First-principles data

According to DFT-PBEsol, KScSe₂ (No. 127) has a volume of the conventional unit cell of 218.5 Å³ and a number of formula units Z of 2. At the MACE-MPA-0 (machine-learned potential) level, SrZrN₂ (No. 166) shows a unit cell volume (hexagonal axes) of 176.5 Å³, a number of atoms in the cell of 12 and a volume per atom of 14.71 Å³. At the DFT-r2SCAN level, fluorite-type LuH₂ (No. 225) shows a cell volume of 124.4 Å³ and a number of formula units Z of 4. At the r2SCAN+rVV10 level, lithium formate monohydrate (LiCH₃O₃) shows a conventional cell volume (32 atoms) of 293.1 Å³.